{"compound": "potassium zirconium phosphate", "space_group": "R-3c, No. 167", "method": "DFT (r2SCAN)", "gap slope with pressure [meV/GPa]": 38.1, "theoretical gap slope with log volume [eV]": -4.74, "theoretical least direct gap slope with log volume [eV]": -4.77, "hydrostatic bulk modulus [GPa]": 125}
{"compound": "barium lanthanum iridium oxide Ba2LaIrO6", "space_group": "P4_2/m, No. 84", "method": "DFT (r2SCAN)", "gap slope with pressure [meV/GPa]": -2.3, "theoretical gap slope with log volume [eV]": 0.31, "theoretical least direct gap slope with log volume [eV]": 0.68, "log moment slope with log volume": 0.18, "hydrostatic bulk modulus [GPa]": 132}